Calculated properties

When BaLa2MnO5 (I4/mcm) is calculated with r²SCAN+U, the net magnetic moment is 0.00 μB per formula unit.
When the molybdenum rhenium sulfide MoReS4 (P-6m2) is calculated with PBE (remark: another spin order may be lower), the net magnetic moment is 0.50 μB per formula unit.
We ran TM on intermetallic Cu5Co7 (P3m1) (remark: another spin order may be lower) and found that its net magnetic moment is 11.30 μB per formula unit.
When In2RhTa3O6F12 (P-3) is calculated with r²SCAN+rVV10, the net magnetic moment is 0.00 μB per formula unit.
We ran r²SCAN+U on Cs4BiFeO6 (Amm2) and found that its net magnetic moment is 0.00 μB per formula unit.
We ran r²SCAN on intermetallic NbV2Au9 (P-3m1) (remark: another spin order may be lower) and found that its net magnetic moment is 9.63 μB per formula unit.
When the titanium tantalum carbide TiTaC (P3m1) is calculated with r²SCAN, the net magnetic moment is 0.5 μB per formula unit.
When HgIn2Se4 (mercury indium selenide) (P-42m) is calculated with r²SCAN, the net magnetic moment is 0.00 μB per formula unit.
We ran r²SCAN+U+rVV10 on Mn2ZrSi4O12 (P4/nbm) and found that its net magnetic moment is 0.00 μB per formula unit.
We ran HSE06 on K2TiTeO6 (R3) and found that its net magnetic moment is 0.00 μB per formula unit.
We ran HSE06 on BaTiMnSb2O (Pmmm) (remark: doubtful: the cells may be in different spin or electronic states, so their differences needn't come from the stated change; another spin order may be lower) and found that its net magnetic moment is 3.16 μB per formula unit.
We ran r²SCAN on the barium silver gallium fluoride BaAg2GaF8 (P-1) and found that its net magnetic moment is 0.00 μB per formula unit.